DFT results

PET-OMat-S (machine-learned potential) gives Al2 Ir6 Zn3 Zr1 in Immm, no. 71 (biaxially strained by -0.75% in the (100) plane) a lowest Γ-point phonon frequency excluding acoustic modes (imaginary reported as negative) of 75.70 cm^-1.

r2SCAN with HSE06 band edges predicts that N replacing O (N_{O}) in Ag1 Nb1 O8 P2 in C2/m, no. 12 (8j position, fractional coordinates 0.08, 0.26, 0.67, at the defect's most favourable allowed chemical potentials) (remark: further charges may be stable) has a defect formation energy E^f for a mid-gap Fermi level of 3.25 eV.

r²SCAN gives Cd1 Pb6 S1 Te6 in R3m, no. 160 (biaxially strained by -1.5% in the (0001) plane) a lowest Γ-point phonon frequency excluding acoustic modes (imaginary reported as negative) of 21.86 cm^-1.

r2SCAN+rVV10 predicts that Al2 Ba1 Sr2 in Cmc2₁, no. 36 has a K0 of 20 GPa.